LaS3Se2TeTl3Y2 (Cm) by rev-vdW-DF2 → unit-cell volume (24 atoms) 710.3 Å³
BrClPb3S2 (Cm) by r²SCAN → conventional cell volume 459.1 Å³, number of atoms in the cell 14, volume per atom 32.79 Å³
Ag4CoNi3 (Pm) by EAM (force field) → conventional cell volume 115.9 Å³, number of atoms in the cell 8
Pd3AuSn2Sb6 (R-3) by PET-OMAD-S (machine-learned potential) → unit cell volume (hexagonal axes) 830.4 Å³, number of atoms in the cell 36, volume per atom 23.07 Å³